TaNiPt [#51] by r²SCAN -> unit-cell volume (12 atoms) 175.1 Å³, volume per atom 14.59 Å³
RaBa2Cl6 [#189] by r2SCAN0 -> volume of the unit cell (Z = 1) 271.5 Å³
MnScThO5 [I4mm] by r2SCAN+U -> unit cell volume (Z = 2) 196.0 Å³
Zn4InGaO7 [#194] by SevenNet-0 (machine-learned potential) -> cell volume (Z = 2) 320.2 Å³
CuHg2BS4 [#121] by r2SCAN+D4 -> cell volume 307.7 Å³, number of formula units Z 2
beta-quartz GeO2 [P6222] by PBEsol -> volume of the conventional unit cell (9 atoms) 148.0 Å³
WC-type VN [P-6m2] by vdW-DF-cx -> unit cell volume 16.82 Å³, number of formula units Z 1, volume per atom 8.408 Å³
Sc3Ga2N5 [I4/mmm] by LDA -> unit-cell volume 206.8 Å³, number of atoms in the cell 20
CaTi2S5 [#5] by GFN1-xTB (tight binding) -> unit-cell volume (Z = 6) 848.2 Å³
Ca2AsI [#166] by HSE06 -> cell volume (hexagonal axes, Z = 3) 375.2 Å³
Ta3Os [#123] by PBEsol -> cell volume V (Z = 1) 66.57 Å³
Ba4Sr5Mn8TiO27 [R3m] by r²SCAN -> unit-cell volume (hexagonal axes, Z = 3) 1735 Å³
AuSb2 [#225] by PBE -> conventional cell volume 325.1 Å³, number of atoms in the cell 12
LaCo2B2 [#139] by MACE-MPA-0 (machine-learned potential) -> volume of the unit cell 131.3 Å³, number of atoms in the cell 10, volume per atom 13.13 Å³
TiMo4Cu [F-43m] by MACE-MPA-0 (machine-learned potential) -> cell volume 384.7 Å³, number of formula units Z 4
Pb4SnTe5 [Immm] by PBEsol -> cell volume V 659.2 Å³, number of atoms in the cell 20, volume per atom 32.96 Å³
VW2Si6 [C2/m] by PBEsol -> volume of the conventional unit cell 235.7 Å³, number of atoms in the cell 18, volume per atom 13.09 Å³
CdAl2GeN4 [#82] by r2SCANh -> unit-cell volume (Z = 2) 185.0 Å³
MgZrRhZn [F-43m] by PBEsol -> unit cell volume (16 atoms) 264.6 Å³, volume per atom 16.54 Å³
CdBe2S2Se [#44] by r²SCAN -> volume of the unit cell 219.7 Å³, number of atoms in the cell 12, volume per atom 18.30 Å³
AgAlGeSe2S2 [C2] by LDA -> unit cell volume (14 atoms) 308.3 Å³, volume per atom 22.02 Å³
HfZr3C3N [#160] by PET-OMAD-S (machine-learned potential) -> volume of the unit cell (hexagonal axes, Z = 3) 297.0 Å³
Pb2TeS [#123] by PBEsol -> volume of the unit cell 119.8 Å³, number of formula units Z 1
MgMnNi2 [#225] by r²SCAN -> cell volume (Z = 4) 205.4 Å³
InH2F [P4/mmm] by PW91 -> volume of the conventional unit cell 63.27 Å³, number of formula units Z 1
Pb3Mg3S2Se4 [#99] by r²SCAN -> unit-cell volume 296.6 Å³, number of atoms in the cell 12
V2CrCo [#123] by r²SCAN (remark: doubtful) -> unit cell volume 48.38 Å³, number of formula units Z 1
MnCuNi2Al4 [P4/mmm] by PBEsol -> unit-cell volume (Z = 1) 98.24 Å³
Ge3Te4 [#166] by r²SCAN -> cell volume V (hexagonal axes, 21 atoms) 589.5 Å³
AlRuO3 [#221] by PBEsol -> conventional cell volume 56.12 Å³, number of formula units Z 1
W4Ag [I4/m] by HSE06 -> unit-cell volume (10 atoms) 161.0 Å³, volume per atom 16.10 Å³
Nb2RuCo [#123] by MACE-MPA-0 (machine-learned potential) (remark: doubtful: it relaxed to a cell whose proportions differ from the given one's by over 8%) -> unit-cell volume 61.45 Å³, number of formula units Z 1, volume per atom 15.36 Å³